Simulation summary

Formula	Space group	Case	Functional	Quantum efficiency at 470 nm [%]	Saturation current density [A/cm²]
MgSnP2	P4_12_12	wavelength: 470, thickness: 500, diameter: 20, bias: 1.2, gap: HSE06, bands: semilocal	a photodiode's simulation (drift-diffusion, with HSE06's gap and AMSET on r²SCAN's bands)	100	6152.5